Simulation summary

1. monoclinic Li<sub>2</sub>IrTeSe<sub>5</sub> (P2<sub>1</sub>): r²SCAN volume of the conventional unit cell (72 atoms) 1670 Å³, volume per atom 23.20 Å³
2. CsKPtC2 (P3m1): HSE volume of the conventional unit cell 136.1 Å³, number of atoms in the cell 5
3. Ti5Cu (Cmmm): r2SCAN+rVV10 volume of the conventional unit cell 192.3 Å³, number of formula units Z 2
4. hexagonal Hf<sub>2</sub>Zr (P6/mmm): r²SCAN volume of the conventional unit cell 67.68 Å³, number of formula units Z 1